- Ge3TeSe2 (Cmc21): r2SCAN+rVV10 E_exf 12.1 meV/Å^2, E_exfoliation 67 meV atom⁻¹, exfoliation energy from a more stable stacking 23.0 meV/Å^2
- Tl2SeO3 (C2/m): r2SCAN+rVV10 E_exf 18.1 meV/Å^2, E_exfoliation 64 meV atom⁻¹, E_exf (unrelaxed layer) 23.6 meV/Å^2
- tantalum iridium telluride (Cm): r2SCAN+rVV10 E_exf 23.0 meV/Å^2, E_exfoliation 92 meV atom⁻¹, electrostatic potential step across the monolayer 0.02 eV
- BiInSn₂Se₅ (Cmc2₁): r2SCAN+rVV10 E_exf 44.2 meV/Å^2, E_exfoliation 134 meV atom⁻¹, E_exf (unrelaxed layer) 54.5 meV/Å^2
- titanium tribromide (P-1): r2SCAN+U+rVV10 E_exf 12.5 meV/Å^2, E_exfoliation 58 meV atom⁻¹, ionization potential of the 2D sheet 6.44 eV, monolayer EA 4.78 eV
- PbI2 (P3m1): r2SCAN+rVV10 E_exf 11.4 meV/Å^2, E_exfoliation 68 meV atom⁻¹, ionization potential of the 2D sheet 6.62 eV
- ScAsO₃ (R-3): vdW-DF-cx E_exf 13.1 meV/Å^2